DFT results

tetragonal Ti-Ta-Zn compound Ti2TaZn (P4/mmm) was studied in DFT (r2SCAN), where its bulk modulus equals 120 GPa. orthorhombic (NO2)NbF6 (Cmmm) was studied in r²SCAN+rVV10, where its enthalpy of formation equals -2.3 eV atom⁻¹. C on the N site (C_N) in spinel Sn3N4 was studied in r²SCAN with HSE06 band edges, where its number of unpaired electrons per defect of charge +3 equals 0.00, its number of unpaired electrons per defect of charge +1 equals 2, its number of unpaired electrons per defect of charge 0 equals 1 and its number of unpaired electrons per defect of charge -1 equals 0.00. Within HSE06 + SOC, electrons in the conduction band of monoclinic InSiS3 (C2/m) is found to have a S (600 K, doping 1e+18 cm⁻³) of -622 μV/K, a S (600 K, doping 1e+19 cm⁻³) of -425 μV/K, a S (600 K, doping 1e+20 cm⁻³) of -239 μV/K and a S (600 K, doping 1e+21 cm⁻³) of -113 μV/K. EuCdP2O7 (P-1) was studied in DFT (r2SCAN), where its ρλ figure of merit along the worst transport axis equals 322 ×10⁻¹⁶ Ω m² and its charge-current spin polarization Pj equals -39 %. rhombohedral Co-Ni-Pt compound Co2Ni3Pt (R-3m) was studied in DFT (r2SCAN), where its saturation magnetisation μ_0M_s equals 1.10 T and its spin polarisation P(EF) equals -69 %. Within DFT (r2SCAN), orthorhombic barium strontium gold germanide BaSrAuGe3 (Fmmm) is found to have a volume-normalized absorption cross section of a small nanosphere in water (400–700 nm) of 13 μm²/μm³ and a volume-normalized absorption cross section of a small nanosphere in water (700–1350 nm) of 6.2 μm²/μm³. Within rVV10, monoclinic Ge2S3Se (Pm) (remark: without LO-TO splitting) is found to have a maximum zone-center phonon frequency (no LO-TO splitting) of 343 cm⁻¹. Within derived from HSE06 and from an estimate of the branch point (r²SCAN), orthorhombic indium gallium nitride InGa2N3 (Cmc2_1) is found to have a shifted CNL position E_CNL − EC of -0.068 eV. Within DFT (r2SCAN), rhombohedral Ni (R-3m) is found to have a volume-normalized absorption cross section of a small nanosphere in water (400–700 nm) of 13 μm²/μm³ and a volume-normalized absorption cross section of a small nanosphere in water (700–1350 nm) of 3.2 μm²/μm³. Fe on the Mg site (Fe_Mg) in monoclinic Mg2Ge3O8 (C2/m) was studied in r²SCAN with HSE06 band edges, where its number of unpaired electrons per defect of charge +2 equals 4, its number of unpaired electrons per defect of charge +1 equals 5 and its number of unpaired electrons per defect of charge 0 equals 4. Within optPBE-vdW, monoclinic K4Pd2S3O3 (Cm) is found to have an enthalpy of formation of -0.9 eV atom⁻¹. RhNi2Cu2Al5 (P4mm) (+0.5% biaxial strain in the (001) plane) was studied in DFT (r2SCAN), where its density of states N(E) averaged over approximately EF ± 0.2 eV equals 0.340 states/eV per atom and its direction-averaged in-plane stress σip (positive for tension) equals 0.839 GPa. Within DFT (r2SCAN), rhombohedral LiIn2S3Br (R-3m) is found to have a hole eff. mass (ab plane) of 3.1 m0 and an effective hole mass along the crystallographic c axis of 1.3 m0. cubic EuPo (Fm-3m) was studied in WC, where its magnetic moment equals 3.5 Bohr magnetons per atom. Within r²SCAN with HSE06 band edges, C on N's site in γ-Ge3N4 (Fd-3m) (in equilibrium with the phases into which the crystal would decompose) is found to have a formation energy ΔEf with the Fermi level at the center of the bandgap of 2.96 eV. Within DFT (r2SCAN), orthorhombic scandium niobium antimonide ScNbSb (Pnma) is found to have a ħω_p of 2.79 eV, a √⟨v_F²⟩ of 3.73 ×10⁵ m/s, a resistivity–mean free path product (ρλ) of 24.1 ×10⁻¹⁶ Ω m², an ωp,min of 2.18 eV, a plasma frequency along the direction where it is highest of 3.33 eV and an electrical resistivity times electron mean free path (ρ·λ) for transport along the best axis of 16.2 ×10⁻¹⁶ Ω m². Within DFT (r2SCAN), orthorhombic cesium lutetium fluoride CsLu2F8 (Cmmm) is found to have a magnetic moment of 0.0 Bohr magnetons per atom. CuZn2GaS4 (I-42m) was studied in DFT (r2SCAN) (remark: without LO-TO splitting), where its maximum zone-center phonon frequency (no LO-TO splitting) equals 354 cm⁻¹. Electrons in the conduction band of hexagonal barium calcium arsenide BaCaAs2 (P-6m2) was studied in HSE06 + SOC, where its S (300 K, doping 1e+18 cm⁻³) equals -364 μV/K, its S (300 K, doping 1e+19 cm⁻³) equals -179 μV/K and its S (300 K, doping 1e+20 cm⁻³) equals -57 μV/K. Within DFT (r2SCAN), In hopping between interstitial positions in zircon-type HfSiO4 (1+ charge state) is found to have a barrier to migration in the [0 0 1] direction of 0.17 eV and a three-dimensional diffusion barrier (upper limit) of 1.64 eV. trigonal barium calcium plutonium oxide Ba3CaPu2O9 (P321) was studied in r²SCAN+U, where its magnitude of the Pu spin magnetic moment with spin-orbit coupling equals 2.55 μ_B. Within DFT (r2SCAN), rhombohedral La-Mg-Ga compound La4MgGa2 (R-3m) is found to have a Ga 4p orbital occupancy per atom of 2.3 and a centre of gravity of the occupied Ga 4p states with respect to the Fermi energy of -1.32 eV. Within r²SCAN+rVV10 and r²SCAN, tetragonal copper aluminum telluride CuAlTe2 (I-42d) is found to have a longitudinal e_max of 0.03 C/m², a highest longitudinal piezoelectric charge constant d of 0.4 pC/N, a largest shear component of the piezoelectric strain tensor of 0.8 pC/N, a magnitude of the piezoelectric charge constant under hydrostatic pressure of 0.0 pC/N, a maximum longitudinal g coefficient of 4.7 mV m/N and a maximum piezoelectric coupling k² for the thickness mode of 0.0 %. Within DFT (r2SCAN), ScSnF5 (C2/c) is found to have an energy spacing of the two uppermost valence bands of 0.52 eV. monoclinic scandium platinum silicide Sc4Pt5Si3 (Pm) was studied in DFT (r2SCAN), where its mean atomic volume equals 17 A^3/atom. HfS (I41md) (-3% biaxial strain in the (001) plane, other dimensions held) was studied in DFT (r2SCAN), where its min. optical phonon freq. at Γ (imag. as negative) equals 134.2 cm⁻¹. YZr2Co3 (P4/mmm) was studied in DFT (r2SCAN), where its relative change in magnetic moment per unit volumetric strain, (dM/M)/(dV/V) equals 1.46 and its bulk modulus B equals 114 GPa. Within DFT (r2SCAN), cubic Mg-Cu-Zn compound MgCu2Zn (Fm-3m) is found to have a nearest-neighbour bond length d(Cu–Zn) of 2.60 angstrom and a nearest-neighbour bond length d(Mg–Cu) of 2.60 angstrom. Within DFT-PBEsol, cubic Hf-Cu-Zn compound HfCuZn2 (F-43m) is found to have a calculated electronic band gap of 0.0 eV. Within DFT (r2SCAN), gamma-Y2Si2O7 is found to have a calculated electronic band gap of 5.6 eV. rhombohedral Gd3Mg2Sb3O14 (R-3m) was studied in r²SCAN shifted to the HSE06 gap, where its direct absorption onset at α = 1 μm⁻¹ equals 5.00 eV, its calculated excess of the optical onset over the energy gap equals 0.38 eV, its direct absorption onset at α = 10 μm⁻¹ equals 5.79 eV, its α at 589 nm (direct transitions only) equals 0.00 per μm and its ideal solar cell efficiency η (thickness L = 0.5 μm, direct absorption) equals 0.0 %.